Compound & Symmetry & System & Method & Calculated E$_g$ [eV] \\
\hline
L21 TaFe$_2$Al & - & (110) biaxial strain, ε = +0.8% & HSE12s & 1.75 \\
BaBi$_2$S$_3$O$_3$ & Cm, no. 8 & - & HISS & 1.53 \\
ordered GaP$_{0.25}$Sb$_{0.75}$ & Cm, no. 8 & (001) biaxial strain, ε = -0.8% & MGGAC & 0.48 \\
Cs$_2$YbCl$_4$ & I4/mmm, no. 139 & - & PBEsol & 0.57 \\
TiMoSi3C5 & P3m1 & - & HSE06 & 0.00 \\
half-Heusler YNiBi & F$\bar{4}$3m, no. 216 & - & LDA & 0.21 \\
In2Al3N5 & C2 & - & HISS & 3.83 \\
K2MgHfTe4 & I-42m & - & SCAN & 2.15 \\
Ba$_2$ZrMoO$_6$ & I4/mmm, no. 139 & - & HSE06 & 0.82 \\
LaSn & Pm$\bar{3}$m, no. 221 & - & WC & 0.00 \\
CsMg2Hg2As3 & Pmmm & - & B3LYP & 0.91 \\
SrYZn$_2$Ga$_2$ & P$\bar{3}$m1, no. 164 & - & HSE03 & 0.00 \\
YMg$_9$ & Cmmm, no. 65 & - & r2SCAN & 0.00 \\
K2CaSn2S4 & C2/m & +2.4% biaxial strain in the (100) plane & r2SCAN0+SOC & 2.32 \\
Ni2In & Cmcm & -1.5% uniaxial strain along [100] & r2SCAN-L & 0.00 \\
Ba2Sr5B4S13 & C2/c & - & HSE06 & 3.50 \\